Within r2SCAN, T′-Pr2CuO4 (I4/mmm) (300 K) is found to have a median speed of heat-carrying phonons along the highest-κ direction of 2.5 km/s and a median lifetime of the phonons responsible for heat conduction along the easiest heat-flow direction of 5.6 ps.
hexagonal Ba3Ir(CN)3 (P63/m) (300 K) was studied in r2SCAN, where its median velocity of the phonons responsible for heat conduction equals 1.7 km/s.
Within r2SCAN, tetragonal Y2Ti2O5S2 (I4/mmm) (300 K) is found to have a median vg (heat carriers, lowest-κ direction) of 2.8 km/s and a median lifetime of heat-carrying phonons along the direction of lowest thermal conductivity of 30 ps.
Within r2SCAN+rVV10, hexagonal InTe (P-6m2) (300 K) is found to have a median speed of heat-carrying phonons along the highest-κ direction of 1.2 km/s and a median lifetime of the phonons responsible for heat conduction along the easiest heat-flow direction of 49 ps.
Within r2SCAN+rVV10, orthorhombic ScInTe3 (Cmc21) (300 K) is found to have a median vg (heat carriers, lowest-κ direction) of 1.1 km/s and a median lifetime of heat-carrying phonons along the direction of lowest thermal conductivity of 62 ps.
hexagonal AlSe (P-6m2) (600 K) was studied in r2SCAN+rVV10, where its median speed of heat-carrying phonons along the highest-κ direction equals 2.1 km/s and its median lifetime of the phonons responsible for heat conduction along the easiest heat-flow direction equals 16 ps.
monoclinic Pt2IrO6 (C2/m) (600 K) was studied in r2SCAN+rVV10, where its median speed of heat-carrying phonons along the highest-κ direction equals 3.7 km/s and its median lifetime of the phonons responsible for heat conduction along the easiest heat-flow direction equals 16 ps.
orthorhombic Cs2ThF6 (Immm) (300 K) was studied in r2SCAN, where its median speed of heat-carrying phonons along the highest-κ direction equals 1.8 km/s and its median lifetime of the phonons responsible for heat conduction along the easiest heat-flow direction equals 4.6 ps.
trigonal Cs2PdC2 (P-3m1) (300 K) was studied in r2SCAN, where its median speed of heat-carrying phonons along the highest-κ direction equals 8.1 km/s and its median lifetime of the phonons responsible for heat conduction along the easiest heat-flow direction equals 2.5 ps.
Within r2SCAN+rVV10, trigonal P (P-3m1) (600 K) is found to have a median vg (heat carriers, lowest-κ direction) of 1.9 km/s and a median lifetime of heat-carrying phonons along the direction of lowest thermal conductivity of 35 ps.
monoclinic KNpN2 (C2/m) (600 K) was studied in r2SCAN, where its median speed of heat-carrying phonons along the highest-κ direction equals 2.4 km/s and its median lifetime of the phonons responsible for heat conduction along the easiest heat-flow direction equals 3.6 ps.
Within r2SCAN, tetragonal SrGa2S4 (I422) (600 K) is found to have a median vg (heat carriers, lowest-κ direction) of 1.6 km/s and a median lifetime of heat-carrying phonons along the direction of lowest thermal conductivity of 4.5 ps.
orthorhombic GeO (Pmn21) (300 K) was studied in r2SCAN+rVV10, where its median vg (heat carriers, lowest-κ direction) equals 1.3 km/s and its median lifetime of heat-carrying phonons along the direction of lowest thermal conductivity equals 30 ps.
Within r2SCAN, orthorhombic TlCoPaS3 (Cmcm) (300 K) is found to have a median speed of heat-carrying phonons along the highest-κ direction of 1.3 km/s and a median lifetime of the phonons responsible for heat conduction along the easiest heat-flow direction of 3.4 ps.
Ag2HfF6 (P-62m) (at 300 K) was studied in r2SCAN, where its median speed of heat-carrying phonons along the highest-κ direction equals 2.2 km/s and its median lifetime of the phonons responsible for heat conduction along the easiest heat-flow direction equals 0.69 ps.
Within r2SCAN, Ba2HfO2S2 (I4/mmm) (at 300 K) is found to have a median vg (heat carriers, lowest-κ direction) of 1.7 km/s and a median lifetime of heat-carrying phonons along the direction of lowest thermal conductivity of 9.1 ps.
rhombohedral CrGeSe3 (R-3) (300 K) was studied in r2SCAN+rVV10, where its median vg (heat carriers, lowest-κ direction) equals 1.4 km/s and its median lifetime of heat-carrying phonons along the direction of lowest thermal conductivity equals 77 ps.
Within r2SCAN+rVV10, monoclinic AuAsSe (Cm) (600 K) is found to have a median speed of heat-carrying phonons along the highest-κ direction of 1.6 km/s and a median lifetime of the phonons responsible for heat conduction along the easiest heat-flow direction of 10 ps.
Within r2SCAN+rVV10, CuInSe2 (I-42m) (at 300 K) is found to have a median vg (heat carriers, lowest-κ direction) of 1.0 km/s and a median lifetime of heat-carrying phonons along the direction of lowest thermal conductivity of 30 ps.
Within r2SCAN+rVV10, orthorhombic AlPSe4 (I222) (300 K) is found to have a median speed of heat-carrying phonons along the highest-κ direction of 3.5 km/s and a median lifetime of the phonons responsible for heat conduction along the easiest heat-flow direction of 5.0 ps.
Within r2SCAN+U+rVV10, trigonal NiS2O6F2 (P-3) (300 K) is found to have a median vg (heat carriers, lowest-κ direction) of 1.3 km/s.
Within r2SCAN+rVV10, WMoTe3Se (P-6m2) (at 300 K) is found to have a median speed of heat-carrying phonons along the highest-κ direction of 2.0 km/s and a median lifetime of the phonons responsible for heat conduction along the easiest heat-flow direction of 46 ps.
hexagonal ordered MoSe1.5S0.5 (P-6m2) (300 K) was studied in r2SCAN+rVV10, where its median speed of heat-carrying phonons along the highest-κ direction equals 2.7 km/s and its median lifetime of the phonons responsible for heat conduction along the easiest heat-flow direction equals 35 ps.
Within r2SCAN+U, orthorhombic V3O2F5 (Immm) (300 K) is found to have a median speed of heat-carrying phonons along the highest-κ direction of 2.8 km/s and a median lifetime of the phonons responsible for heat conduction along the easiest heat-flow direction of 27 ps.